r²SCAN+rVV10 run on triclinic CuC10N2H6I4Cl2 (P-1, #2) finished: electrons per atom (filled shells, H 1s) = 0.7, band centre from the valence band top (filled shells, H 1s) = -6.44 eV, electrons per atom (filled shells, I 5p) = 4.9, band centre from the valence band top (filled shells, I 5p) = -1.86 eV, electrons per atom (filled shells, Cl 3p) = 5.6, band centre from the valence band top (filled shells, Cl 3p) = -1.79 eV
r²SCAN run on rhombohedral CuGePS (R3m, #160), temp. 600 K finished: lattice thermal conductivity = 8.1 W/(m K), isotopically pure lattice thermal conductivity = 8.2 W/(m K), lattice thermal conductivity in 100 nm grains = 4.5 W/(m K), lattice thermal diffusivity = 3.7 mm²/s, isochoric heat capacity = 2.15 MJ/(m³ K), heat capacity weighted anharmonic linewidth percent of frequency = 2.9
HSE run on EuCuSF (P4/nmm) finished: computed band gap = 2.2 eV
r²SCAN run on Ag3VS4 (Pmn21) finished: static dielectric constant = 14
GGA-PBEsol run on trigonal Ir2LaP2Sr (P-3m1, #164) finished: density of states within about 0.2 eV of the Fermi level = 0.811 states/eV per atom, shear modulus (Hill average) = 38.84 GPa, Young's modulus (Hill average) = 104.7 GPa, elastic constant C11 = 210.2 GPa, elastic constant C12 = 139.0 GPa, elastic constant C13 = 67.75 GPa
r²SCAN run on tetragonal MgSiZn (P42/mmc, #131), m/n superlattice, m = 1, n = 1 finished: computed band gap = 0.0 eV
HSE06+SOC run on Cd2TeSe (I-42d) finished: undoped Seebeck coefficient (900 K) = -517 μV/K
GGA-PBEsol run on tetragonal CHfNTi (P4/mmm, #123), neutral C interstitial (C_{i}), supercell size: 32 atoms finished: density of states within about 0.4 eV of the Fermi level = 0.289 states/eV per atom
r²SCAN run on LaCoRhGa2 (P21/m) finished: resistivity times mean free path along worst axis = 36.6 ×10⁻¹⁶ Ω m²
r²SCAN run on tetragonal Ge3InIr4La2 (P-4m2, #115) finished: shear modulus = 45.7 GPa, Young's modulus = 125 GPa, Poisson ratio = 0.36, density = 11.8 g/cm³, hydrostatic bulk modulus = 153 GPa, universal anisotropy index = 0.31
r²SCAN+rVV10 run on C5H5N5 (P21/c) finished: energy above hull = 347 meV/atom, cohesive energy = 4.79 eV/atom, density = 1.60 g/cm³
PET-MAD-S 1.6 (machine-learned potential) run on stannite-type Cu2GeSe4Zn, substitutional In on the Zn site (In_{Zn}), 1-in-4 replacement finished: substitution energy = 0.6 eV
r²SCAN run on LiNi2Sn (Fm-3m) finished: plasma frequency = 6.48 eV, rms Fermi velocity = 6.06 ×10⁵ m/s, resistivity times mean free path = 7.35 ×10⁻¹⁶ Ω m²
GGA-PBEsol run on Li2AgAuP4 (P1), 1 + 1 superlattice finished: mean distance from Ag to its 2 nearest neighbours = 2.414 Å
r²SCAN+rVV10 run on monoclinic Ac2BaI8 (C2/m, #12) finished: volume = 44 Å³ per atom
r²SCAN+rVV10 run on CdBr2/InSe bilayer finished: binding energy = 10.1 meV/Å², spacing = 3.52 Å, interface dipole = -0.0443 eV
PBEsol+DMFT run on trigonal ordered Mg0.5Cd0.5Mn2Te3 (P3m1, #156), at the lattice parameters of MgCdZn4Te6 finished: largest lasting moment of a d shell in the paramagnet = 4.785 μB, largest instantaneous moment of a d shell = 4.808 μB
r²SCAN, from the Fermi surface run on 1T'-MoTe2 finished: mean plasma frequency = 1.36 eV
r²SCAN+U run on orthorhombic CrO4RhZn (Imma, #74) finished: rms displacement along one axis at 0 K (Zn) = 0.040 Å, rms displacement along one axis at 0 K (Cr) = 0.036 Å, rms displacement along one axis at 0 K (Rh) = 0.029 Å, rms displacement along one axis at 0 K (O) = 0.049 Å
r²SCAN run on orthorhombic F6MgPdRb (Imma, #74) finished: energy above hull = 43 meV/atom, cohesive energy = 3.96 eV/atom, density = 3.89 g/cm³
r²SCAN run on monoclinic CdLiO5Pu (C2/c, #15) finished: computed least direct gap = 1.54 eV, computed band gap with spin-orbit coupling = 1.25 eV
r²SCAN run on orthorhombic Ag5Sr2Zn4 (Fmmm, #69) finished: quadrupole coupling size (Zn) = 12.0 MHz, highest NQR line (Zn) = 3.54 MHz
r²SCAN run on (1 1 1)-oriented tetragonal Hf2N surface (P42/mnm, #136) finished: surface energy = 2.2 J/m²
SCAN run on monoclinic ordered TaAl0.75Ga0.25B (Cm, #8) (remark: doubtful: it includes the strain energy of another functional's geometry) finished: energy of mixing from TaAlB and TaGaB in the Cmcm structure = -4.265 meV/atom
HSE run on AgCuSb (F-43m) finished: bulk modulus = 81 GPa
r²SCAN with HSE06 band edges run on orthorhombic B2CsNbO6 (Pmn21, #31), substitutional Ti on the Nb site (Ti_{Nb}) finished: unpaired electrons (charge +2) = 1, unpaired electrons (charge +1) = 0.00, unpaired electrons (charge 0) = 1, unpaired electrons (charge -1) = 0.00
r²SCAN run on trigonal BGa3N3P (P3m1, #156) finished: computed band gap = 0.7 eV
r²SCAN+U run on ZnCrP2O7 (P21/c) finished: mean Bader basin volume (Zn) = 10.1 Å³, mean Bader basin volume (Cr) = 11.0 Å³, mean Bader basin volume (P) = 2.7 Å³, mean Bader basin volume (O) = 14.3 Å³
r²SCAN run on monoclinic ordered Cs2Hg1.5Zn1.5GeSe6 (C2/c, #15), temperature: 300 finished: lattice thermal conductivity in its best direction at 300 K by the Boltzmann equation in r2SCAN = 0.38 W/(m K), mean lattice thermal conductivity with one isotope of each element at 300 K by the Boltzmann equation in r2SCAN = 0.34 W/(m K), share of the heat-carrying phonons' scattering that is by four-phonon collisions at 300 K by the Boltzmann equation in r2SCAN = 21.4 %, free path beyond which half of the heat is carried at 300 K by the Boltzmann equation in r2SCAN = 28.7 nm, lattice thermal conductivity along a at 300 K by the Boltzmann equation in r2SCAN = 0.38 W/(m K), lattice thermal conductivity along b at 300 K by the Boltzmann equation in r2SCAN = 0.37 W/(m K)
r²SCAN run on tetragonal Co2Ga2Mg (P4/mbm, #127) finished: quadrupole coupling size (Co) = 46.7 MHz, highest NQR line (Co) = 9.86 MHz, field gradient Vzz (Ga) = -3.77 ×10²¹ V/m², field gradient's asymmetry (Ga) = 0.60, quadrupole coupling size (Ga) = 15.6 MHz, highest NQR line (Ga) = 8.26 MHz
r²SCAN run on tetragonal Ca2Pt2Y (P4/mbm, #127) finished: colour CIELAB (L*) = 75, colour CIELAB (a*) = 4, colour CIELAB (b*) = 4, colour CIELAB (C*) = 6
r²SCAN+rVV10 run on hexagonal Ag2BiSbSr2 (P-6m2, #187) finished: interband ε2 (0.5 eV) = 3.1, interband ε2 (0.75 eV) = 3.8, interband ε2 (1 eV) = 4.0, interband ε2 (1.25 eV) = 4.1, interband ε2 (1.5 eV) = 5.3, interband ε2 (2 eV) = 9.7